{"compound": "EuGeF", "space_group": "R-3m", "method": "r2SCAN", "conventional cell volume (hexagonal axes) [Å³]": 364.3, "number of formula units Z": 6, "volume per atom [Å³]": 20.24}
{"compound": "CsTa3O6(SeO3)2", "space_group": "P-3m1", "method": "r2SCANh", "cell volume [Å³]": 282.8, "number of formula units Z": 1}
{"compound": "Ni3SnIn2", "space_group": "P-6m2", "method": "PBEsol", "conventional cell volume (6 atoms) [Å³]": 100.6}
{"compound": "PtSi64", "space_group": "P-43m", "method": "r2SCAN", "unit cell volume [Å³]": 1299, "number of atoms in the cell": 65, "volume per atom [Å³]": 19.98}
{"compound": "LiBa4Ga5Se12", "space_group": "P-421c", "method": "rVV10", "conventional cell volume [Å³]": 1262, "number of atoms in the cell": 44}
{"compound": "GaNb4S8", "space_group": "F-43m", "method": "r2SCAN", "unit-cell volume [Å³]": 1010, "number of formula units Z": 4, "volume per atom [Å³]": 19.42}
{"compound": "MgTiCuZn", "space_group": "F-43m", "method": "PBEsol", "volume of the unit cell [Å³]": 237.2, "number of atoms in the cell": 16}
{"compound": "CuPt-ordered Ga2PAs", "space_group": "R3m", "method": "MACE-MPA-0 (machine-learned potential)", "unit cell volume (hexagonal axes) [Å³]": 266.5, "number of formula units Z": 3, "volume per atom [Å³]": 22.20}
{"compound": "Bi4Co3TcO12", "space_group": "Pmm2", "method": "r2SCAN", "unit-cell volume [Å³]": 270.4, "number of formula units Z": 1}
{"compound": "V3Cr5C4O4", "space_group": "Cm", "method": "r2SCAN", "remark": "doubtful: the cells may be in different spin or electronic states, so their differences needn't come from the stated change", "cell volume V (32 atoms) [Å³]": 299.6}
{"compound": "NdCuTe2", "space_group": "P21/c", "method": "r2SCAN", "unit cell volume (16 atoms) [Å³]": 437.9, "volume per atom [Å³]": 27.37}
{"compound": "NbPt3", "space_group": "P63/mmc", "method": "r2SCAN", "volume of the conventional unit cell [Å³]": 125.2, "number of atoms in the cell": 8}
{"compound": "Mn3Fe3Pt2Ni2", "space_group": "P4mm", "method": "PET-OMat-S (machine-learned potential)", "cell volume V [Å³]": 130.0, "number of atoms in the cell": 10, "volume per atom [Å³]": 13.00}
{"compound": "Ni3Ga", "space_group": "Fm-3m", "method": "LDA", "volume of the conventional unit cell [Å³]": 172.0, "number of formula units Z": 4, "volume per atom [Å³]": 10.75}
{"compound": "SrAu5Zn", "space_group": "I-4m2", "method": "PBEsol", "cell volume (14 atoms) [Å³]": 266.9}
{"compound": "TiBN2", "space_group": "C2/c", "method": "r2SCAN", "unit cell volume (48 atoms) [Å³]": 442.1}
{"compound": "Rb4PdPtC4", "space_group": "C2/m", "method": "PBEsol", "cell volume V (20 atoms) [Å³]": 515.2, "volume per atom [Å³]": 25.76}
{"compound": "Nb2Pd4InGa", "space_group": "Pmmm", "method": "PET-MAD-S 1.6 (machine-learned potential)", "volume of the unit cell (8 atoms) [Å³]": 129.2}
{"compound": "Cu3AgHf2P4", "space_group": "Cm", "method": "r2SCAN", "conventional cell volume (Z = 2) [Å³]": 320.0}
{"compound": "Li3Zn4NbSe4S4", "space_group": "P-4", "method": "r2SCAN", "unit cell volume (16 atoms) [Å³]": 351.8, "volume per atom [Å³]": 21.99}
{"compound": "YAlBN3", "space_group": "P3m1", "method": "MACE-MPA-0 (machine-learned potential)", "volume of the unit cell [Å³]": 140.6, "number of formula units Z": 2}
{"compound": "NaMn2InTe4", "space_group": "I-42m", "method": "MACE-MPA-0 (machine-learned potential)", "unit cell volume (Z = 2) [Å³]": 571.3}
{"compound": "Si2ZrTiO8", "space_group": "Cmm2", "method": "PET-OMAD-S (machine-learned potential)", "unit cell volume [Å³]": 230.2, "number of formula units Z": 2}
{"compound": "Sr3Rh4Pb13", "space_group": "Pm-3n", "method": "r2SCAN", "conventional cell volume (Z = 2) [Å³]": 1059}
{"compound": "Ca3SnSe4", "space_group": "P4/mmm", "method": "r2SCAN", "unit cell volume (Z = 1) [Å³]": 212.6, "volume per atom [Å³]": 26.57}
{"compound": "EuPd2In7", "space_group": "I4/mmm", "method": "r2SCAN", "unit cell volume [Å³]": 467.4, "number of formula units Z": 2}
{"compound": "Al2Te3", "space_group": "P61", "method": "PET-OMAD-S+D3(BJ) (machine-learned potential)", "cell volume [Å³]": 865.4, "number of formula units Z": 6}
{"compound": "La2Pd4Al3Si", "space_group": "P-4m2", "method": "PBEsol", "cell volume V [Å³]": 188.9, "number of formula units Z": 1}
{"compound": "Na2CoFe2O5", "space_group": "P21", "method": "r2SCAN", "conventional cell volume (20 atoms) [Å³]": 260.2}
{"compound": "Sr2PtP", "space_group": "Amm2", "method": "PBEsol", "volume of the conventional unit cell [Å³]": 204.8, "number of formula units Z": 2, "volume per atom [Å³]": 25.60}
{"compound": "CsPdH2", "space_group": "Cmcm", "method": "r2SCAN", "cell volume V (Z = 4) [Å³]": 356.6, "volume per atom [Å³]": 22.29}
{"compound": "K2PbIF6", "space_group": "Fm-3m", "method": "r2SCAN", "unit cell volume [Å³]": 969.2, "number of atoms in the cell": 40}